RhGdTe [F-43m, #216], (210) slab
functional: r2SCAN+rVV10
surface energy per unit area: 1.26 J m-2

AuGeP [C2, #5]
functional: GW (G0W0 from r2SCAN)
calculated smallest valence-to-conduction band separation at the same k-point: 1.07 eV
spectral weight of the quasiparticle peak at the VBM: 0.78
QP renormalization factor Z_CBM: 0.79
calculated E_g^SOC: 0.57 eV
calculated minimum vertical band gap in the presence of SOC: 0.97 eV

RuP3O9 [P-1, #2], neutral missing O atom, Wyckoff position 2i (0.33, 0.88, 0.07), O-rich limit
functional: r²SCAN
formation energy before geometry optimization: 4.57 eV
variation of the total magnetic moment: 0.0 μB

Ga2O3, interstitial Pt diffusion, β-phase, charge state 0
functional: HSE
remark: this method missed its lab check
migration barrier along [0 1 0]: 0.92 eV

BiNa3As6Se12 [P-3, #147]
functional: HSE
effective mass of electrons: 0.30 m_e

AlCu3Te4 [I-42m, #121]
functional: BEEF-vdW
near-Fermi-level density of states (DOS, window half-width ≈ 0.2 eV): 0.625 states/eV per atom

SnPtS [Pca21, #29]
functional: r²SCAN
frequency of the strongest IR mode: 175 cm^-1
maximum IR mode intensity: 128 km/mol
total IR intensity: 686 km/mol
largest ω_LO among the polar modes: 330 cm^-1

RhRuSr2Ge2 [P-4m2, #115]
functional: r²SCAN
average interband ε₂ between 800 and 2500 nm: 17

ordered In0.75Ga0.25Sb [P-4m2, #115]
functional: HSEsol
lowest q = 0 optical phonon frequency ν_opt (minus sign if imaginary): 40.03 cm^-1

Cs2AuBr [P4/mmm]
functional: r2SCAN+rVV10
energy above the convex hull: 9 meV/atom
cohesive energy (E_coh): 2.89 eV atom⁻¹
mass per unit volume: 5.94 g/cc
E_form (SOC): -1.148 eV atom⁻¹

In2Pt2Rh4B [I4/mmm, #139]
functional: r²SCAN
ħω_p (intraband, unscreened): 4.48 eV
smallest principal Drude plasma energy ħω_p: 4.29 eV
quasi-static Q_LSPR (−ε_1/ε_2) at 633 nm: 0.19
solar absorptance α_s (opaque): 37 %
T_lum (film thickness 10 nm): 17 %
average interband ε₂ between 800 and 2500 nm: 38

TiSe5 [Cmcm, #63]
functional: r2SCAN + SOC
remark: The undoped crystal's own electrons and holes change the coefficient by 10 μV/K or more up to 10¹⁹ per cm³ at 300 K, up to 10¹⁹ at 600 K and up to 10²⁰ at 900 K, and the second set's often at heavier doping and lower temperature too. Those values, of which some even have their sign reversed, hang on the gap, and on giving electrons and holes the same relaxation time. r2SCAN usually makes a gap too narrow
intrinsic S at room temperature: -26 μV/K
intrinsic S at 600 K: -10 μV/K

MnP2O6 [C2/c, #15], temperature: 600 K
functional: r2SCAN+U
third-order force as a percentage of the second-order force for classical thermal displacements: 18
percentage of the inverse lifetime of heat-carrying phonons due to four-phonon collisions: 28
percentage of lattice thermal conductivity from wave-like tunnelling: 24

MnV2B2 [Immm, #71]
functional: r²SCAN
remark: The state that began with all its spins parallel has moments of quite other sizes and reversed spins on V, and lies 6.0 meV per spin above this order in r2SCAN, which is far less than spins in those directions do in the model. So its spins don't follow the model, and none of these values can be relied on
mean atomic spin moment of vanadium including its induced spin density: 0.34 μB
mean atomic spin moment of manganese including its induced spin density: 1.82 μB

Ga2MgTe4 [I422, #97], at 2 gigapascals
functional: SevenNet-l3i5 (machine-learned potential)
atomic volume: 28.3 Å³/atom

Sr2FeAlO6 [Fm-3m]
functional: r2SCAN+U
interband absorption edge: 0.77 eV
solar absorptance α_s (opaque): 67 %
T_lum (film thickness 10 nm): 46 %
average interband ε₂ between 800 and 2500 nm: 3.2

GaNaCl4 [P212121, #19]
functional: HSE
calculated smallest valence-to-conduction band separation at the same k-point: 5.89 eV
calculated E_g^SOC: 5.87 eV

Fe4NiCuO8 [C2/m, #12], (100) slab, a half layer of Fe2O2 termination above O
functional: r2SCAN+U
m_loc of the uppermost Fe sites: 3.47 μB
m_loc of the uppermost Cu sites: 0.63 μB
m_loc of the uppermost Ni sites: 1.66 μB

InAuTi [P63/mmc, #194]
functional: r²SCAN
absorption cross section per unit volume of a small sphere in water from 400 to 700 nm: 13 μm²/μm³
absorption cross section per unit volume of a small sphere in water from 700 to 1350 nm: 6.1 μm²/μm³

SrTiO3 glass, H on the O site
functional: HSE
remark: this method missed its lab check; a learned potential made the glass
std. dev. over sites, vertical level vs. VBM, 0 → +1: 0.24 eV

HgCuO2 [P21/c, #14], (11-1) slab
functional: r²SCAN
surface energy per unit area: 0.59 J m-2

ordered AlSb0.5P0.5 [I-42d, #122], p-type carriers
functional: HSE06 + SOC
maximum power factor per unit relaxation time (PF/τ) for Seebeck magnitudes ≥ 100 μV/K at room temperature: 10 ×10¹⁰ W/(m K² s)

K2HgSeTe [P21/m], (010) surface, 9.1 Å film
functional: DFT-LDA
VBM depth below vacuum: 4.73 eV

RuDyB2 [Pnma, #62]
functional: r²SCAN
G: 116 GPa
E-modulus: 290 GPa
Poisson's ratio (μ): 0.25
mass per unit volume: 9.58 g/cc
bulk modulus: 195 GPa
A_U: 0.14

Cu2SrGeSb2 [P-3m1, #164], +2% (0001) biaxial strain, out-of-plane dimension fixed
functional: TM
near-Fermi-level density of states (DOS, window half-width ≈ 0.2 eV): 0.140 states/eV per atom

SnTe (111) on top of GaAs (111)A, lattice match 3
functional: r2SCAN+rVV10
work of separation: 0.506 J m-2
shortest nearest-neighbor distance across the interface: 2.69 Å
interfacial dipole shift: -0.0493 eV

LiCo(SO4)F [P-1], at 300 K
functional: r2SCAN+U
grain-interior phonon thermal conductivity parallel to a at 100 nm grain size: 2.5 W/m-K
phonon thermal conductivity in the b direction inside one 100 nm grain: 2.9 W/m-K
κ_L along c in a single 100 nm grain: 2.2 W/m-K

C5H5ON3 [P-1, #2]
functional: r2SCAN+rVV10
energy above the convex hull: 203 meV/atom
cohesive energy (E_coh): 4.99 eV atom⁻¹
mass per unit volume: 1.59 g/cc

ordered Cs0.5Rb0.5Al0.5Ga0.5S2 [C2, #5]
functional: r²SCAN
effective mass of electrons: 0.37 m_e

NbLiCl6 [R-3, #148]
functional: r2SCAN+rVV10
m_e* (∥ ab): 1.8 m_e
electron m* (∥ c): 4.1 m_e

ZnPd8Si2 [C2/m, #12]
functional: r²SCAN
atomic volume: 14.6 Å³/atom

C18H19N [C2]
functional: r2SCAN+rVV10
46 component of the elastic stiffness tensor in Voigt notation: 1.1 GPa